Calculated properties

## trigonal CaHg$_2$Sn$_2$Sr (No. 156)
HSE12s results
wavenumber of the lowest-lying optical phonon at the Brillouin zone centre (negative if imaginary): 52.21 cm-1

## (1 1 0)-oriented orthorhombic Hf$_2$Sb$_3$Te surface (No. 58)
r2SCAN+rVV10 results
specific surface energy: 0.69 J/m2

## tetragonal Al$_2$Hg$_2$Sr (No. 139)
RPA@r2SCAN results
E$_f$: -0.32 eV atom⁻¹

## NaMg4P3 (P4/mmm)
r2SCAN+rVV10 results
volume per atom: 22.4 Å³/atom

## Rb2WS4 (Pnma), (101) surface, ending in Rb over 2 S and S, from the bulk band edges
r2SCAN+rVV10 results
surface IP: 5.19 eV

## (1 1 1)-oriented spinel Ni$_3$O$_4$ surface, half a plane of Ni termination above Ni and 4 O
DFT-r2SCAN results
WF: 4.35 eV

## antifluorite Be$_2$C, $\mathrm{Mg_{Be}}$ center, under the most favorable growth conditions for the defect
r2SCAN with HSE06 band edges results
defect formation energy at the valence band maximum (q = 0): 2.45 eV

## La2ZrS5 (Pnma), at 600 K
DFT-r2SCAN results
phonon thermal conductivity: 1.2 W/(m K)
κ$_{lat}$ without phonon-isotope scattering: 1.2 W/(m K)
κ$_L$ at 100 nm grain size: 1.1 W/(m K)
lattice thermal diffusivity α$_L$: 0.66 mm²/s
C$_V$ per unit volume: 1.83 MJ/(m³ K)
heat-capacity-weighted mean anharmonic linewidth relative to frequency (%): 4.3

## orthorhombic AuIn$_4$ (No. 68)
DFT-r2SCAN results
volume per atom: 24.9 Å³/atom

## monoclinic Ac$_2$MoO$_6$Sc (No. 14)
DFT-HSE06 results
calculated bandgap energy: 2.78 eV

## CsAgFe2I8 (P-3)
DFT-HSE06 results
largest sphere-integrated Fe moment magnitude: 3.87 Bohr magnetons
largest sphere-integrated I moment magnitude: 0.13 Bohr magnetons

## CaCu2InS4 (I-42m)
PET-MAD-S 1.6 (machine-learned potential) results
E$_f$: -0.93 eV atom⁻¹

## LiTiO(PO4) (Pnma)
DFT-r2SCAN results
calculated smallest valence-to-conduction band separation at the same k-point: 3.70 eV

## monoclinic C$_{14}$H$_{16}$N$_2$OS (No. 4)
DFT-HSE06 results
calculated smallest valence-to-conduction band separation at the same k-point: 3.71 eV
calculated SOC-corrected band gap: 3.70 eV

## orthorhombic LaNi$_4$Zn (No. 65)
DFT-r2SCAN results
Zn 3d PDOS per atom integrated over occupied states: 9.9
mean energy of the filled zinc 3d states measured from the Fermi level: -7.32 eV

## cubic Cu$_4$NiYb (No. 216)
DFT-r2SCAN results
Yb 5d PDOS per atom integrated over occupied states: 2.5
mean energy of the filled ytterbium 5d states measured from the Fermi level: -3.29 eV
Yb 4f PDOS per atom integrated over occupied states: 13.7
mean energy of the filled ytterbium 4f states measured from the Fermi level: -0.32 eV
Ni 3d PDOS per atom integrated over occupied states: 9.0
mean energy of the filled nickel 3d states measured from the Fermi level: -0.98 eV

## tetragonal AsBaHHg (No. 129), (001) in-plane biaxial strain of -0.5%
DFT-HSE06 results
remark: doubtful: it relaxed to a cell whose proportions differ from the given one's by over 8%
wavenumber of the lowest-lying optical phonon at the Brillouin zone centre (negative if imaginary): -35.99 cm-1

## monoclinic AlAs$_6$In$_5$ (No. 6), neutral $\mathrm{As_{i}}$ center, 24-atom host supercell, chemical potentials taken from the elemental phases
DFT-PBEsol results
E$_f$: 2.59 eV

## orthorhombic AgCl$_4$Cu$_2$Fr (No. 23)
r2SCAN+rVV10 results
convex hull distance ΔE$_{hull}$: 61 meV atom⁻¹
ρ: 4.36 g cm⁻³
formation enthalpy with spin-orbit coupling: -1.014 eV atom⁻¹

## langasite-type Ga$_3$O$_{14}$Si$_2$Sr$_3$Ta
DFT-r2SCAN results
Sr-site V$_{zz}$: 2.73 ×10²¹ V/m²
Sr quadrupolar asymmetry parameter η$_Q$: 0.53
magnitude of C$_Q$(Sr): 20.2 MHz
highest pure quadrupole resonance frequency of strontium: 3.28 MHz
Ga-site V$_{zz}$: -6.11 ×10²¹ V/m²
Ga quadrupolar asymmetry parameter η$_Q$: 0.01

## tetragonal MnSb$_2$Ti$_4$ (No. 140)
DFT-r2SCAN results
ρλ figure of merit along the worst transport axis: 76.3 ×10⁻¹⁶ Ω m²
current spin polarisation P: 76 %

## aluminum arsenide (110)/magnesium germanium phosphide (101) interface
r2SCAN+rVV10 with HSE06 band edges results
hole barrier from AlAs into MgGeP$_2$: -0.02 eV
electron barrier from MgGeP$_2$ into AlAs: -0.13 eV

## melt-quenched amorphous O$_{66.67}$Ge$_{33.33}$, $\mathrm{Ag_{Ge}}$ center, site average
DFT-HSE06 results
remark: this method missed its lab check; a learned potential made the glass
unrelaxed charge transition level from E$_{VBM}$, -2 → -1 in the -2 geometry: 2.50 eV
vertical CTL (-2 → -1) depth from the CBM: 2.72 eV

## tetragonal AgNbO$_3$ (No. 99)
SCAN results
median optical transition energy: 5.771 eV